Computed values

Eu2O2(CN2) in #164
functional: r2SCAN
field gradient Vzz (C): -4.04 ×10²¹ V/m²
field gradient's asymmetry (C): 0.00
field gradient Vzz (O): -0.81 ×10²¹ V/m²
field gradient's asymmetry (O): 0.00
quadrupole coupling size (O): 0.502 MHz
highest NQR line (O): 0.151 MHz

Rb2KCdH5 in #140
functional: r2SCAN
field gradient Vzz (Rb): -3.42 ×10²¹ V/m²
field gradient's asymmetry (Rb): 0.06
quadrupole coupling size (Rb): 11.0 MHz
highest NQR line (Rb): 5.53 MHz
field gradient Vzz (K): -1.11 ×10²¹ V/m²
field gradient's asymmetry (K): 0.00

BaPd3O4 in #223
functional: r2SCAN
field gradient Vzz (Ba): 0.00 ×10²¹ V/m²
field gradient Vzz (O): -16.5 ×10²¹ V/m²
field gradient's asymmetry (O): 0.00
quadrupole coupling size (O): 10.2 MHz
highest NQR line (O): 3.06 MHz

CrFeRu2 in Amm2
functional: r2SCAN
field gradient Vzz (Cr): 1.73 ×10²¹ V/m²
field gradient's asymmetry (Cr): 0.59
quadrupole coupling size (Cr): 6.26 MHz
highest NQR line (Cr): 3.31 MHz
field gradient Vzz (Fe): 3.30 ×10²¹ V/m²
field gradient's asymmetry (Fe): 0.46